DFT results

When TiNbCSi (R3m) is calculated with PET-OMAD-S (machine-learned potential), the unit cell volume (hexagonal axes, 12 atoms) is 159.3 Å³. When CoGa2 (P4/mmm) is calculated with LDA, the unit-cell volume is 40.23 Å³ and the number of formula units Z is 1. When PbSi7C2Ge6 (Imm2) is calculated with HSE06, the unit cell volume (32 atoms) is 601.5 Å³. We ran rev-vdW-DF2 on NbWSn2Te8 (Pmm2) and found that its unit cell volume (Z = 1) is 340.0 Å³. When InGa2P2As (Imm2) is calculated with PET-OMat-S (machine-learned potential), the cell volume V is 282.4 Å³ and the number of formula units Z is 2. When palladium platinum germanide (PdPt5Ge3) (Amm2) is calculated with r2SCAN, the unit cell volume is 277.5 Å³ and the number of formula units Z is 2. When Li3InAg2At6 (P31m) is calculated with PBEsol, the unit cell volume (Z = 1) is 465.8 Å³. When zinc-blende MgSe (F-43m) is calculated with WC, the cell volume V is 209.6 Å³ and the number of atoms in the cell is 8. When gamma-Ag5Zn8 is calculated with CHGNet 0.3.0 (machine-learned potential), the volume of the unit cell is 841.0 Å³ and the number of formula units Z is 4. We ran rVV10 on Nb4S5Se3 (Cm) and found that its unit-cell volume is 512.0 Å³ and its number of atoms in the cell is 24. When Y4BSe3 (R-3m) is calculated with r2SCAN, the volume of the unit cell (hexagonal axes) is 552.5 Å³, the number of atoms in the cell is 24 and the volume per atom is 23.02 Å³. When the Ta-Fe-Ga compound TaFeGa5 (P4/mmm) is calculated with WC, the volume of the unit cell is 107.0 Å³ and the number of atoms in the cell is 7. When BaSrHfTiO6 (Pmmm) is calculated with r2SCAN, the unit cell volume is 132.9 Å³ and the number of atoms in the cell is 10. When SnPb2STe2 (P-3m1) is calculated with r2SCAN, the unit cell volume is 186.7 Å³, the number of formula units Z is 1 and the volume per atom is 31.12 Å³. When Rb2PaI6 (Fm-3m) is calculated with r2SCAN+rVV10, the unit cell volume is 1637 Å³ and the number of formula units Z is 4. When In2AlP2As (P3m1) is calculated with r2SCAN, the unit-cell volume (6 atoms) is 148.6 Å³. We ran r2SCAN+SOC on ruthenium zinc silicide (Ru3Zn2Si) (P2/m) and found that its volume of the unit cell (Z = 1) is 78.25 Å³. We ran rev-vdW-DF2 on orthorhombic germanium monosulfide and found that its unit cell volume is 166.6 Å³, its number of atoms in the cell is 8 and its volume per atom is 20.82 Å³. We ran PET-OMat-S (machine-learned potential) on scheelite-type YVO4 (I41/a) and found that its cell volume V is 292.3 Å³ and its number of formula units Z is 4. We ran PET-OMat-S (machine-learned potential) on HfMoN (P3m1) and found that its volume of the unit cell is 41.33 Å³ and its number of atoms in the cell is 3. We ran r2SCAN on indium aluminum nitride (InAlN2) (I-42d) and found that its unit-cell volume is 203.6 Å³ and its number of formula units Z is 4. When cesium strontium uranium selenide (Cs3Sr2USe6) (C2/m) is calculated with r2SCAN+rVV10, the unit-cell volume is 834.7 Å³, the number of atoms in the cell is 24 and the volume per atom is 34.78 Å³. We ran HSE06 on La2Pd2Sn (Immm) and found that its cell volume V is 244.2 Å³, its number of formula units Z is 2 and its volume per atom is 24.42 Å³. We ran PBEsol on the Fe-Co-Ni compound FeCo2Ni (Pmmm) and found that its unit-cell volume (Z = 1) is 42.42 Å³ and its volume per atom is 10.60 Å³.